Calculated properties

At the DD-RSH-CAM level, a P_Si center in Ba2 O8 Si3 (P21/c, no. 14) (atomic position 4e: 0.15, 0.18, 0.39) shows a charge-state transition level (+1/-1) referenced to the VBM of 6.97 eV and a charge-state transition level (+1/-1) under the CBM of 1.78 eV. According to HSE06+SOC, holes in Ag2PO3F (C2/c) (remark: The holes are so heavy that they may hop rather than move in bands, which the calculation assumes) has a Seebeck coefficient (1e+18 cm⁻³ doping, 900 K) of 804 μV/K, a Seebeck coefficient (1e+19 cm⁻³ doping, 900 K) of 606 μV/K, a Seebeck coefficient (1e+20 cm⁻³ doping, 900 K) of 407 μV/K and a Seebeck coefficient (1e+21 cm⁻³ doping, 900 K) of 204 μV/K. At the r2SCAN level, Cu2ZnGeTe4 (Fmm2) shows a calculated band gap of 0.0 eV. At the PBEsol level, Hf1 Pd1 Rh1 Sn1 (F-43m, no. 216) shows an atomic volume of 17 Å3/atom.